Simulation summary

compound  space group  theory  result
TlY2Pa3O12  P-3m1  DFT-r2SCAN  volume of the conventional unit cell 235.6 Å³; number of atoms in the cell 18
Sc6O3N2  C2/m  DFT-r2SCAN  volume of the conventional unit cell 269.9 Å³; number of formula units Z 2; volume per atom 12.27 Å³
Pd3Bi  I-4  DFT-r2SCAN  cell volume V 577.3 Å³; number of formula units Z 8
Mg8Ir2In  Cm  DFT-r2SCAN  cell volume (22 atoms) 425.3 Å³; volume per atom 19.33 Å³
trizirconium tetranitride  I-43d  DFT-PBEsol  cell volume V (Z = 4) 435.8 Å³
Ga4TeSeS2  Ama2  DFT-PBEsol  cell volume 713.6 Å³; number of formula units Z 4; volume per atom 22.30 Å³
MnFeF5  P-1  r²SCAN+U  cell volume V (28 atoms) 366.0 Å³; volume per atom 13.07 Å³
Sc6O5  C2/m  DFT-r2SCAN  unit-cell volume (Z = 2) 265.9 Å³; volume per atom 12.09 Å³
InGa2AsSb2  Cm  DFT (LDA)  volume of the unit cell (Z = 4) 665.3 Å³; volume per atom 27.72 Å³
rocksalt vanadium(III) nitride  Fm-3m  DFT-r2SCAN  unit-cell volume (8 atoms) 69.23 Å³
Nb16Sn5C12  P-6m2  r²SCAN+rVV10  cell volume V (Z = 1) 455.1 Å³
TiHf3S5Se3  P3m1  r²SCAN+rVV10  cell volume V (12 atoms) 275.9 Å³; volume per atom 22.99 Å³
Ba3Nb2O7  I4/mmm  DFT-r2SCAN  unit cell volume 362.9 Å³; number of formula units Z 2
KAgO2  Pmmm  DFT (LDA)  unit-cell volume 58.28 Å³; number of atoms in the cell 4
CuGaTe2  P4/mmm  PET-OMat-S (machine-learned potential)  cell volume 92.48 Å³; number of atoms in the cell 4; volume per atom 23.12 Å³
Tl2GeCl3I3  R3m  DFT (LDA)  cell volume V (hexagonal axes) 800.0 Å³; number of atoms in the cell 27; volume per atom 29.63 Å³